Simulation summary

Calculations on MnZn₆Ga₆ (space group C2/m, No. 12) with v2-sregTM (remark: another spin order may be lower) yield a net moment of 2.7 μB/formula unit.
With r2SCAN meta-GGA, we obtain for WZn6 (space group Fm-3m) a magnetic moment of 0.19 μB/formula unit.
Calculations on BiMnF₆ (space group Cmme, No. 67) with r2SCAN meta-GGA yield a total magnetic moment per formula unit of 0.00 μB.
Calculations on cubic perovskite SrNbO₃ (space group Pm3̄m, No. 221) with DFT (PBE) yield a total spin moment of 0.00 μB per formula unit.
With r2SCAN+rVV10, we obtain for Pr₂SiO₄(CN₂) (space group P1̄, No. 2) (remark: 4f moments left out) a magnetic moment per formula unit of 0.00 μB.
With r2SCAN meta-GGA, we obtain for RaAl₄ (space group I4/mmm, No. 139) a total magnetic moment per formula unit of 0.00 μB.
With r2SCAN meta-GGA, we obtain for Cs₂Zn₂W₃O₁₂ (space group R3, No. 146) a total spin moment of 0.00 μB/formula unit.
With r2SCAN meta-GGA, we obtain for Cr2Ga (space group I4/mmm) a net moment per formula unit of 0.00 μB.
With rVV10, we obtain for V₂TiWS₈ (space group Pmm2, No. 25) (remark: another spin order may be lower) a total magnetic moment of 1.10 μB per formula unit.
Calculations on K4Li3As7Te7O42 (space group P3) with r2SCAN+rVV10 yield a magnetic moment per formula unit of 0.00 μB.
With DFT-LDA, we obtain for CrMn₃Te₈ (space group R3̄m, No. 166) a net moment of 11.52 μB/formula unit.
Calculations on K2Ni2Si2O7 (space group P63/mcm) with r2SCAN+U yield a magnetic moment of 0.00 μB/formula unit.
Calculations on LiCuPtO₂ (space group Cmcm, No. 63) with r2SCAN meta-GGA yield a total spin moment of 0.00 μB/formula unit.
Calculations on USb (space group Pm3̄m, No. 221) with HSE03 yield a net moment per formula unit of 3.04 μB.
Calculations on MgFeF₅ (space group C2/c, No. 15) with r2SCAN+U yield a magnetic moment of 0.00 μB/formula unit.
With r2SCAN+rVV10, we obtain for PdSnSe₂ (space group R3̄m, No. 166) a total spin moment of 0.00 μB/formula unit.
Calculations on Sc3CoNi2Sb3 (space group Imm2) with r2SCAN meta-GGA yield a net moment per formula unit of 0.00 μB.
With r2SCAN+rVV10, we obtain for Ag2HgGeSeS3 (space group Pc) a magnetic moment of 0.00 μB/formula unit.
With HISS, we obtain for double perovskite Ca₂ScOsO₆ (remark: not the ground state) a total spin moment per formula unit of 3.0 μB.
Calculations on CaZnO₂ (space group Pnma, No. 62) with r2SCAN meta-GGA yield a magnetic moment of 0.00 μB/formula unit.
With DFT (PBE), we obtain for Eu₃GaO (space group Pm3̄m, No. 221) a total spin moment of 21.14 μB per formula unit.
Calculations on NiVBiO₆ (space group Cc, No. 9) with DFT (PBE) (remark: another spin order may be lower) yield a net moment per formula unit of 2.00 μB.
Calculations on NiRh₂O₄ (space group Fd3̄m, No. 227) with TPSS (remark: not the ground state) yield a magnetic moment per formula unit of 0.00 μB.
With HSE06 hybrid DFT, we obtain for MgRuO₄F (space group C2/m, No. 12) (remark: another spin order may be lower) a net magnetic moment of 1.00 μB/formula unit.